r2SCAN predicts that MgAlGe (space group Pnma) has a modulus of rigidity (G) of 28.3 GPa, a Young's modulus of elasticity of 74.4 GPa, a negative ratio of transverse to axial strain of 0.31, a mass per unit volume of 3.73 g/cm³, a B of 66.6 GPa and a Ranganathan–Ostoja-Starzewski anisotropy index of 0.52.

r2SCAN gives MgNbPt6 (space group P4/mmm) a modulus of rigidity (G) of 101 GPa, a Young's modulus of elasticity of 266 GPa, a negative ratio of transverse to axial strain of 0.31, a mass per unit volume of 17.4 g/cm³, a B of 234 GPa and a Ranganathan–Ostoja-Starzewski anisotropy index of 0.34.

r2SCAN gives Ba2Ca3Pd2 (space group C2/m) a modulus of rigidity (G) of 10.5 GPa, a Young's modulus of elasticity of 26.9 GPa, a negative ratio of transverse to axial strain of 0.28, a mass per unit volume of 4.09 g/cm³, a B of 18.8 GPa and a Ranganathan–Ostoja-Starzewski anisotropy index of 1.1.

r2SCAN predicts that Pd2Be (space group I4/mmm) has a modulus of rigidity (G) of 70.1 GPa, a Young's modulus of elasticity of 187 GPa, a negative ratio of transverse to axial strain of 0.33, a mass per unit volume of 9.92 g/cm³, a B of 183 GPa and a Ranganathan–Ostoja-Starzewski anisotropy index of 0.63.